BaPdSn$_2$ (space group #63) was studied in PET-MAD-S 1.6 (machine-learned potential), where its volume of the conventional unit cell equals 451.3 Å³ and its number of atoms in the cell equals 16.
Within PET-OMat-S (machine-learned potential), SrCo$_4$RhP$_2$ (space group #71) is found to have a cell volume of 224.8 Å³ and a number of formula units Z of 2.
Within PBEsol, Ti$_4$AuC$_2$As (space group #187) is found to have a cell volume (8 atoms) of 105.7 Å³ and a volume per atom of 13.21 Å³.
Ba3MgNb2O9 (space group P-3m1) was studied in HSE06, where its volume of the conventional unit cell equals 204.1 Å³, its number of atoms in the cell equals 15 and its volume per atom equals 13.61 Å³.
ordered Ge$_{0.75}$Si$_{0.25}$Te (space group #221) was studied in r²SCAN+rVV10, where its volume of the conventional unit cell (8 atoms) equals 205.1 Å³.
cubic pyrochlore Cd$_2$Nb$_2$O$_7$ was studied in r²SCANh, where its volume of the unit cell equals 1112 Å³ and its number of formula units Z equals 8.
Y$_4$S$_3$O$_4$ (space group #38) was studied in SevenNet-0+D3(BJ) (machine-learned potential), where its unit cell volume (Z = 2) equals 370.0 Å³.
Within r²SCAN+D3(BJ), ordered W$_{0.5}$Mo$_{0.5}$S$_{1.5}$Se$_{0.5}$ (space group #8) is found to have a volume of the unit cell (12 atoms) of 223.0 Å³ and a volume per atom of 18.58 Å³.
MoS$_2$ (space group #187) was studied in r²SCAN+D3(BJ), where its unit cell volume (Z = 3) equals 165.6 Å³.
Within WC, wurtzite CdS (space group #186) is found to have a unit cell volume (4 atoms) of 98.69 Å³.
Within PET-OMat-S (machine-learned potential), Pd$_3$Al (space group #65) is found to have a unit-cell volume of 119.3 Å³ and a number of atoms in the cell of 8.
Within PBE, ZnIr5Mg2B2 (space group P4/mbm) is found to have a unit cell volume of 263.2 Å³, a number of atoms in the cell of 20 and a volume per atom of 13.16 Å³.
SiSe$_2$ (space group #122) was studied in r2SCAN, where its cell volume (12 atoms) equals 317.3 Å³ and its volume per atom equals 26.44 Å³.
Within r2SCAN, Th$_4$Ni$_3$Pt (space group #38) is found to have a volume of the unit cell of 360.6 Å³ and a number of atoms in the cell of 16.
Ca$_2$RhBN$_2$ (space group #123) was studied in r2SCAN, where its unit-cell volume (6 atoms) equals 84.96 Å³ and its volume per atom equals 14.16 Å³.
Within r²SCAN+U, Mn$_2$CrTaO$_6$ (space group #146) is found to have a unit cell volume (hexagonal axes, 30 atoms) of 337.5 Å³.